Formula, Symmetry, Theory, Remark, Result
CrSe₂O₆, P2₁/c, r²SCAN+U, -, total magnetic moment per formula unit 2.00 Bohr magnetons
Li3As, P63/mmc, r²SCAN+rVV10, -, magnetic moment 0.00 μB per formula unit
SnMnN₂, P3m1, WC, another spin order may be lower, total magnetic moment per formula unit 2.29 Bohr magnetons
TcK₂Br₂Cl₄, C2/m, r²SCAN+rVV10, -, magnetic moment per formula unit 0.00 μB
Ca2NiN2, I4/mmm, HSEsol, -, total spin moment per formula unit 0.00 μB
BaCaSi, P-62m, r²SCAN+rVV10, -, total spin moment 0.00 μB per formula unit
cubic Laves phase Co₂Hf, -, r2SCAN meta-GGA, -, total spin moment 2.0 μB/formula unit
Ba₂LiNaF₆, Cmc2₁, r2SCAN meta-GGA, -, magnetic moment 0.00 μB/formula unit